Calculated properties

At the r²SCAN level, åkermanite (Ca2MgO7Si2) shows a powder d of 0.06 pm/V, a largest d with pump and harmonic polarised alike of 0.08 pm/V and a Miller ratio of 0.011 pm/V.
According to r²SCAN, ordered CdTe0.75Se0.25 (No. 25) has a powder d of 50.9 pm/V, a largest d with pump and harmonic polarised alike of 70.8 pm/V and a Miller ratio of 0.201 pm/V.
At the r²SCAN level, N3PZn2 (No. 36) shows a powder d of 3.28 pm/V, a largest d with pump and harmonic polarised alike of 4.18 pm/V and a Miller ratio of 0.050 pm/V.
At the r²SCAN level, B3H16Li3N2 (No. 4) shows a powder d of 0.12 pm/V, a largest d with pump and harmonic polarised alike of 0.20 pm/V and a Miller ratio of 0.042 pm/V.
According to r²SCAN, O12P3TaTi (No. 161) has a powder d of 0.81 pm/V, a largest d with pump and harmonic polarised alike of 1.19 pm/V and a Miller ratio of 0.064 pm/V.
According to r²SCAN, AsB2P (No. 115) has a powder d of 8.07 pm/V, a largest d with pump and harmonic polarised alike of 11.0 pm/V and a Miller ratio of 0.015 pm/V.
At the r²SCAN level, chalcopyrite Ga0.5Al0.5As (No. 122) shows a powder d of 45.7 pm/V, a largest d with pump and harmonic polarised alike of 62.4 pm/V and a Miller ratio of 0.071 pm/V.
At the r²SCAN level, orthorhombic ZnSiN2 (Pna21) shows a powder d of 1.73 pm/V, a largest d with pump and harmonic polarised alike of 2.48 pm/V and a Miller ratio of 0.032 pm/V.
At the r²SCAN level, K2SnO2 (P212121) shows a powder d of 1.78 pm/V, a largest d with pump and harmonic polarised alike of 2.43 pm/V and a Miller ratio of 0.112 pm/V.
At the r²SCAN level, Ag4Se4Zr (No. 121) shows a powder d of 23.3 pm/V, a largest d with pump and harmonic polarised alike of 31.9 pm/V and a Miller ratio of 0.111 pm/V.